First-principles data

Compound & Space group & Theory & Result \\
\hline
Ag$_4$Mn$_3$Te$_8$ & R$\bar{3}$m & r2SCAN+rVV10 & energy above hull 45 meV/atom; cohesive energy 3.11 eV/atom; states at Fermi level 0.52 per eV per atom; unenhanced Sommerfeld coefficient 18.3 mJ/(mol K²); density 6.75 g/cm³; formation energy with spin-orbit coupling -0.234 eV/atom \\
RhPt$_{12}$Zn$_3$ & P4/mmm & r2SCAN meta-GGA & energy above hull 0.0 meV/atom; cohesive energy 5.16 eV/atom; states at Fermi level 0.83 per eV per atom; unenhanced Sommerfeld coefficient 31.2 mJ/(mol K²); density 18.49 g/cm³; formation energy with spin-orbit coupling -0.269 eV/atom \\
Ca$_3$Al$_5$ & Cmcm & r2SCAN meta-GGA & energy above hull 25 meV/atom; cohesive energy 3.35 eV/atom; states at Fermi level 0.28 per eV per atom; unenhanced Sommerfeld coefficient 5.28 mJ/(mol K²); density 2.21 g/cm³ \\
ordered Hf$_{0.75}$Zr$_{0.25}$P & P3m1 & r2SCAN meta-GGA & energy above hull 0.0 meV/atom; cohesive energy 6.26 eV/atom; states at Fermi level 0.28 per eV per atom; unenhanced Sommerfeld coefficient 1.30 mJ/(mol K²); density 8.58 g/cm³; formation energy with spin-orbit coupling -1.467 eV/atom \\